First-principles data

| Formula | Space group | Method | Result |
|---|---|---|---|
| tetragonal CCaNNi | P4/nmm | r²SCAN | EFG tensor eigenvalue V_zz for Ca 0.57 ×10²¹ V/m²; asymmetry parameter η of the Ca EFG tensor 0.00; Ca quadrupolar coupling constant C_Q (absolute value) 0.565 MHz; maximum calcium nuclear quadrupole resonance (NQR) frequency 0.121 MHz; EFG tensor eigenvalue V_zz for Ni -1.60 ×10²¹ V/m²; asymmetry parameter η of the Ni EFG tensor 0.00 |
| orthorhombic In₂La₅Te₂ | Cmce | r²SCAN+rVV10 | EFG tensor eigenvalue V_zz for In 7.42 ×10²¹ V/m²; asymmetry parameter η of the In EFG tensor 0.02; In quadrupolar coupling constant C_Q (absolute value) 138 MHz; maximum indium nuclear quadrupole resonance (NQR) frequency 23.1 MHz; EFG tensor eigenvalue V_zz for Te -2.37 ×10²¹ V/m²; asymmetry parameter η of the Te EFG tensor 0.58 |
| Sr8P2N3 | C2/m | r²SCAN+rVV10 | EFG tensor eigenvalue V_zz for P -3.02 ×10²¹ V/m²; asymmetry parameter η of the P EFG tensor 0.19 |
| orthorhombic Ag₂SnTe₃ | Imm2 | r²SCAN+rVV10 | EFG tensor eigenvalue V_zz for Ag 2.82 ×10²¹ V/m²; asymmetry parameter η of the Ag EFG tensor 0.38; EFG tensor eigenvalue V_zz for Sn -10.2 ×10²¹ V/m²; asymmetry parameter η of the Sn EFG tensor 0.59 |
| NaCuHfTeSe2 | Cmcm | r²SCAN | EFG tensor eigenvalue V_zz for Te -5.12 ×10²¹ V/m²; asymmetry parameter η of the Te EFG tensor 0.44; EFG tensor eigenvalue V_zz for Se 6.63 ×10²¹ V/m²; asymmetry parameter η of the Se EFG tensor 0.72 |
| tetragonal InZn₄Zr₅ | P4/mmm | r²SCAN | EFG tensor eigenvalue V_zz for In -8.54 ×10²¹ V/m²; asymmetry parameter η of the In EFG tensor 0.00; In quadrupolar coupling constant C_Q (absolute value) 159 MHz; maximum indium nuclear quadrupole resonance (NQR) frequency 26.6 MHz |
| monoclinic BaSe₃Te | P2₁/m | r²SCAN+rVV10 | EFG tensor eigenvalue V_zz for Ba -3.62 ×10²¹ V/m²; asymmetry parameter η of the Ba EFG tensor 0.82; Ba quadrupolar coupling constant C_Q (absolute value) 20.7 MHz; maximum barium nuclear quadrupole resonance (NQR) frequency 11.4 MHz; EFG tensor eigenvalue V_zz for Te -30.6 ×10²¹ V/m²; asymmetry parameter η of the Te EFG tensor 0.03 |
| tetragonal Ag₆GeO₈S | I4₁/amd | r²SCAN | EFG tensor eigenvalue V_zz for Ge 0.74 ×10²¹ V/m²; asymmetry parameter η of the Ge EFG tensor 0.00; Ge quadrupolar coupling constant C_Q (absolute value) 3.48 MHz; maximum germanium nuclear quadrupole resonance (NQR) frequency 0.581 MHz; EFG tensor eigenvalue V_zz for S 0.17 ×10²¹ V/m²; asymmetry parameter η of the S EFG tensor 0.00 |
| tetragonal Cu₂FeS₄Si | I4̄2m | r²SCAN | EFG tensor eigenvalue V_zz for Cu -1.25 ×10²¹ V/m²; asymmetry parameter η of the Cu EFG tensor 0.06; Cu quadrupolar coupling constant C_Q (absolute value) 6.66 MHz; maximum copper nuclear quadrupole resonance (NQR) frequency 3.33 MHz; EFG tensor eigenvalue V_zz for Fe -11.0 ×10²¹ V/m²; asymmetry parameter η of the Fe EFG tensor 0.02 |
| monoclinic Cr₂FeInO₈ | C2/m | r²SCAN+U | EFG tensor eigenvalue V_zz for Fe -6.63 ×10²¹ V/m²; asymmetry parameter η of the Fe EFG tensor 0.15; EFG tensor eigenvalue V_zz for In 5.85 ×10²¹ V/m²; asymmetry parameter η of the In EFG tensor 0.09; In quadrupolar coupling constant C_Q (absolute value) 109 MHz; maximum indium nuclear quadrupole resonance (NQR) frequency 18.2 MHz |
| SnGe4O9 | C2 | r²SCAN | EFG tensor eigenvalue V_zz for Sn -16.2 ×10²¹ V/m²; asymmetry parameter η of the Sn EFG tensor 0.38 |
| MgPdSn | P-62m | r²SCAN | EFG tensor eigenvalue V_zz for Mg -0.49 ×10²¹ V/m²; asymmetry parameter η of the Mg EFG tensor 0.31; Mg quadrupolar coupling constant C_Q (absolute value) 2.34 MHz; maximum magnesium nuclear quadrupole resonance (NQR) frequency 0.688 MHz; EFG tensor eigenvalue V_zz for Sn 14.0 ×10²¹ V/m²; asymmetry parameter η of the Sn EFG tensor 0.43 |
| Ti5NbIr6 | Immm | r²SCAN | EFG tensor eigenvalue V_zz for Nb 3.57 ×10²¹ V/m²; Nb quadrupolar coupling constant C_Q (absolute value) 27.6 MHz; maximum niobium nuclear quadrupole resonance (NQR) frequency 4.58 MHz |
| hexagonal Fe₃Ir₃Rh | P6₃/m | r²SCAN | EFG tensor eigenvalue V_zz for Fe -1.65 ×10²¹ V/m²; asymmetry parameter η of the Fe EFG tensor 0.48; asymmetry parameter η of the Rh EFG tensor 0.00 |
| Hg2SnCl2 | R-3m | r²SCAN+rVV10 | EFG tensor eigenvalue V_zz for Sn 3.51 ×10²¹ V/m²; asymmetry parameter η of the Sn EFG tensor 0.00; EFG tensor eigenvalue V_zz for Cl -0.98 ×10²¹ V/m²; asymmetry parameter η of the Cl EFG tensor 0.00; Cl quadrupolar coupling constant C_Q (absolute value) 1.94 MHz; maximum chlorine nuclear quadrupole resonance (NQR) frequency 0.971 MHz |
| orthorhombic Al₂PdTi₃ | Cmmm | r²SCAN | EFG tensor eigenvalue V_zz for Pd -8.46 ×10²¹ V/m²; asymmetry parameter η of the Pd EFG tensor 0.38; Pd quadrupolar coupling constant C_Q (absolute value) 135 MHz; maximum palladium nuclear quadrupole resonance (NQR) frequency 39.4 MHz; EFG tensor eigenvalue V_zz for Al -2.19 ×10²¹ V/m²; asymmetry parameter η of the Al EFG tensor 0.00 |
| trigonal Li₂MnO₈RaV₂ | P3̄ | r²SCAN+U | EFG tensor eigenvalue V_zz for Mn -0.92 ×10²¹ V/m²; asymmetry parameter η of the Mn EFG tensor 0.01; Mn quadrupolar coupling constant C_Q (absolute value) 7.38 MHz; maximum manganese nuclear quadrupole resonance (NQR) frequency 2.21 MHz; EFG tensor eigenvalue V_zz for V 1.77 ×10²¹ V/m²; asymmetry parameter η of the V EFG tensor 0.00 |
| orthorhombic GaLaN | Cmcm | r²SCAN | EFG tensor eigenvalue V_zz for La 7.08 ×10²¹ V/m²; asymmetry parameter η of the La EFG tensor 0.07; La quadrupolar coupling constant C_Q (absolute value) 35.3 MHz; maximum lanthanum nuclear quadrupole resonance (NQR) frequency 7.56 MHz; EFG tensor eigenvalue V_zz for Ga 10.4 ×10²¹ V/m²; asymmetry parameter η of the Ga EFG tensor 0.14 |
| monoclinic FO₁₀Si₃Y₃ | P2₁/c | r²SCAN | EFG tensor eigenvalue V_zz for F -2.76 ×10²¹ V/m²; asymmetry parameter η of the F EFG tensor 0.15 |
| hexagonal CNb₂P | P6₃/mmc | r²SCAN | EFG tensor eigenvalue V_zz for Nb 0.41 ×10²¹ V/m²; asymmetry parameter η of the Nb EFG tensor 0.00; Nb quadrupolar coupling constant C_Q (absolute value) 3.16 MHz; maximum niobium nuclear quadrupole resonance (NQR) frequency 0.526 MHz; EFG tensor eigenvalue V_zz for C 0.36 ×10²¹ V/m²; asymmetry parameter η of the C EFG tensor 0.00 |
| rhombohedral N₈Na₄NpTa₃ | R3̄m | r²SCAN | EFG tensor eigenvalue V_zz for Ta 15.9 ×10²¹ V/m²; asymmetry parameter η of the Ta EFG tensor 0.29; Ta quadrupolar coupling constant C_Q (absolute value) 1221 MHz; maximum tantalum nuclear quadrupole resonance (NQR) frequency 259 MHz |
| monoclinic H₆I₂Ni | C2/m | r²SCAN+rVV10 | EFG tensor eigenvalue V_zz for Ni -22.3 ×10²¹ V/m²; asymmetry parameter η of the Ni EFG tensor 0.00; Ni quadrupolar coupling constant C_Q (absolute value) 87.3 MHz; maximum nickel nuclear quadrupole resonance (NQR) frequency 43.6 MHz; EFG tensor eigenvalue V_zz for I -51.0 ×10²¹ V/m²; asymmetry parameter η of the I EFG tensor 0.16 |
| orthorhombic AuScZn | Immm | r²SCAN | EFG tensor eigenvalue V_zz for Sc 0.56 ×10²¹ V/m²; asymmetry parameter η of the Sc EFG tensor 0.66; Sc quadrupolar coupling constant C_Q (absolute value) 3.00 MHz; maximum scandium nuclear quadrupole resonance (NQR) frequency 0.613 MHz; EFG tensor eigenvalue V_zz for Zn 10.6 ×10²¹ V/m²; asymmetry parameter η of the Zn EFG tensor 0.12 |
| monoclinic AcRbS₄V | P2₁/m | r²SCAN+rVV10 | EFG tensor eigenvalue V_zz for V -8.43 ×10²¹ V/m²; asymmetry parameter η of the V EFG tensor 0.27; V quadrupolar coupling constant C_Q (absolute value) 10.6 MHz; maximum vanadium nuclear quadrupole resonance (NQR) frequency 2.25 MHz |
| tetragonal Cl₆MoNa | P4₂/m | r²SCAN+U+rVV10 | EFG tensor eigenvalue V_zz for Na 0.39 ×10²¹ V/m²; asymmetry parameter η of the Na EFG tensor 0.00; Na quadrupolar coupling constant C_Q (absolute value) 0.984 MHz; maximum sodium nuclear quadrupole resonance (NQR) frequency 0.492 MHz; EFG tensor eigenvalue V_zz for Mo 13.9 ×10²¹ V/m²; asymmetry parameter η of the Mo EFG tensor 0.14 |
| tetragonal AgPt₃Si₄Sr₂ | P4̄m2 | r²SCAN | EFG tensor eigenvalue V_zz for Sr 2.23 ×10²¹ V/m²; asymmetry parameter η of the Sr EFG tensor 0.62; Sr quadrupolar coupling constant C_Q (absolute value) 16.4 MHz; maximum strontium nuclear quadrupole resonance (NQR) frequency 2.65 MHz; EFG tensor eigenvalue V_zz for Ag 3.92 ×10²¹ V/m²; asymmetry parameter η of the Ag EFG tensor 0.00 |
| trigonal Co₂P₂Y | P3̄m1 | r²SCAN | EFG tensor eigenvalue V_zz for Y -0.68 ×10²¹ V/m²; asymmetry parameter η of the Y EFG tensor 0.00; EFG tensor eigenvalue V_zz for Co 2.92 ×10²¹ V/m²; asymmetry parameter η of the Co EFG tensor 0.00; Co quadrupolar coupling constant C_Q (absolute value) 29.7 MHz; maximum cobalt nuclear quadrupole resonance (NQR) frequency 6.36 MHz |
| orthorhombic AgBr₄CsCu₂ | I222 | r²SCAN+rVV10 | EFG tensor eigenvalue V_zz for Cu -7.15 ×10²¹ V/m²; asymmetry parameter η of the Cu EFG tensor 0.09; Cu quadrupolar coupling constant C_Q (absolute value) 38.0 MHz; maximum copper nuclear quadrupole resonance (NQR) frequency 19.0 MHz; EFG tensor eigenvalue V_zz for Br -16.6 ×10²¹ V/m²; asymmetry parameter η of the Br EFG tensor 0.95 |
| monoclinic Ga₃Ru₄Zr₂ | C2/m | r²SCAN | EFG tensor eigenvalue V_zz for Zr 6.03 ×10²¹ V/m²; asymmetry parameter η of the Zr EFG tensor 0.55; Zr quadrupolar coupling constant C_Q (absolute value) 25.7 MHz; maximum zirconium nuclear quadrupole resonance (NQR) frequency 7.31 MHz |
| monoclinic CaCl₅HgRb | C2/c | r²SCAN+rVV10 | EFG tensor eigenvalue V_zz for Rb 3.92 ×10²¹ V/m²; asymmetry parameter η of the Rb EFG tensor 0.30; Rb quadrupolar coupling constant C_Q (absolute value) 12.7 MHz; maximum rubidium nuclear quadrupole resonance (NQR) frequency 6.43 MHz; EFG tensor eigenvalue V_zz for Ca -2.56 ×10²¹ V/m²; asymmetry parameter η of the Ca EFG tensor 0.12 |
| MgPd6Sb2 | P-62m | r²SCAN | EFG tensor eigenvalue V_zz for Mg 0.57 ×10²¹ V/m²; asymmetry parameter η of the Mg EFG tensor 0.00; Mg quadrupolar coupling constant C_Q (absolute value) 2.74 MHz; maximum magnesium nuclear quadrupole resonance (NQR) frequency 0.823 MHz; EFG tensor eigenvalue V_zz for Sb 17.7 ×10²¹ V/m²; asymmetry parameter η of the Sb EFG tensor 0.00 |
| orthorhombic NbO(N₂H₆)F₅·H₂O | Pnma | r²SCAN+rVV10 | EFG tensor eigenvalue V_zz for N 8.46 ×10²¹ V/m²; asymmetry parameter η of the N EFG tensor 0.12; N quadrupolar coupling constant C_Q (absolute value) 4.18 MHz; maximum nitrogen nuclear quadrupole resonance (NQR) frequency 3.26 MHz; EFG tensor eigenvalue V_zz for Nb -2.41 ×10²¹ V/m²; asymmetry parameter η of the Nb EFG tensor 0.77 |